First-principles data

Compound, Symmetry, Method, Result
HgPdS2, "I41/a, #88", r2SCAN+rVV10, conventional cell volume (Z = 8) 638.4 Å³
MgSe2Sn, "P63mc, #186", DFT (LDA), volume of the unit cell 214.5 Å³; number of formula units Z 2